Simulation summary

When CrSb3SeS7 (space group R3m, #160) is calculated with revTPSS (remark: another spin order may be lower), the magnetic moment is 1.85 μB per formula unit.

We ran r²SCAN+rVV10 on SrCd2SbP (space group P2_1/m, #11) and found that its magnetic moment is 0.00 μB per formula unit.

We ran HSE06 hybrid DFT on Gd3SnO (space group Pm-3m, #221) (remark: other calculations of this phase find no net moment) and found that its magnetic moment is 23.06 μB per formula unit.

We ran GGA-PBEsol on potassium monoferrite (space group P2_13, #198) and found that its magnetic moment is 0.00 μB per formula unit.

When cubic lanthanum iron oxide is calculated with r²SCAN+rVV10 (remark: another spin order may be lower), the magnetic moment is 4.06 μB per formula unit.

We ran r2SCAN meta-GGA on FeAs4 (space group C2221) and found that its magnetic moment is 0.00 μB per formula unit.

When TiVCN (space group P3m1, #156) is calculated with GGA-PBEsol (remark: another spin order may be lower), the magnetic moment is 0.61 μB per formula unit.

We ran r2SCAN meta-GGA on BaAg4O3 (space group P-1, #2) and found that its magnetic moment is 0.00 μB per formula unit.

We ran GGA-PBEsol on W4CrCo6Si (space group R-3m, #166) and found that its magnetic moment is 0.00 μB per formula unit.

We ran r2SCAN meta-GGA on Na2LiBe2F7 (space group P-42_1m, #113) and found that its magnetic moment is 0.00 μB per formula unit.

We ran r²SCAN+rVV10 on Cu2MoO4(SeO3) (space group P2_1/c, #14) and found that its magnetic moment is 0.00 μB per formula unit.

We ran PBE+U on Li2CuW2O8 (space group P-1) (remark: other calculations of this phase find no net moment) and found that its magnetic moment is 1.00 μB per formula unit.

When Tm6Fe2Tl (space group Immm) is calculated with r2SCAN meta-GGA (remark: 4f moments left out), the magnetic moment is 2.26 μB per formula unit.

When hexagonal gadolinium sesquioxide (space group P-3m1, #164) is calculated with PBEsol0 (remark: other calculations of this phase find no net moment), the magnetic moment is 14.0 μB per formula unit.

We ran r²SCAN+U on Li3CoO2(O2)2 (space group R-3m, #166) (remark: the magnetic order is undecided) and found that its magnetic moment is 0.00 μB per formula unit.

We ran HSE06 hybrid DFT on NbNS (space group R-3m, #166) and found that its magnetic moment is 0.00 μB per formula unit.

We ran r2SCAN meta-GGA on BaCN2 (space group R-3m) and found that its magnetic moment is 0.00 μB per formula unit.

When KLaHf2O6 (space group R32, #155) is calculated with r2SCAN meta-GGA, the magnetic moment is 0.00 μB per formula unit.

When FeSi-type manganese silicide is calculated with revPBE+D3, the magnetic moment is 0.95 μB per formula unit.

We ran GGA-PBE on IrMnCoSi (space group F-43m, #216) and found that its magnetic moment is 5.0 μB per formula unit.

We ran DFT-LDA on Co2Ag3Cu11 (space group P3m1) (remark: another spin order may be lower) and found that its magnetic moment is 2.86 μB per formula unit.

When Co2AlNi (space group P-6m2, #187) is calculated with GGA-PBE (remark: another spin order may be lower), the magnetic moment is 3.41 μB per formula unit.

We ran r2SCAN meta-GGA on Fe5Ga3Ge2 (space group P21) and found that its magnetic moment is 9.85 μB per formula unit.

When CoSn2O6 (space group P-3m1, #164) is calculated with r²SCAN+U+rVV10 (remark: the magnetic order is undecided), the magnetic moment is 1.00 μB per formula unit.